When orthorhombic SrInAs (#62) is calculated with r²SCAN+rVV10, the isochoric heat capacity C_V at T = 50 K is 35.7 J/(mol K), the isochoric heat capacity C_V at T = 100 K is 59.1 J/(mol K), the isochoric heat capacity C_V at T = 200 K is 70.2 J/(mol K), the isochoric heat capacity C_V at T = 298 K is 72.6 J/(mol K), the isochoric heat capacity C_V at T = 600 K is 74.4 J/(mol K) and the isochoric heat capacity C_V at T = 1000 K is 74.7 J/(mol K).

We ran r2SCAN on PdAuIn (I4mm) and found that its energy above the convex hull is 55 meV/atom, its cohesive energy E_c is 3.66 eV/atom, its density of states at the Fermi level is 0.33 per eV per atom, its bare Sommerfeld coefficient is 2.34 mJ/(mol K²), its volumetric mass density is 13.12 g/cc and its energy of formation including the spin-orbit interaction is -0.357 eV/atom.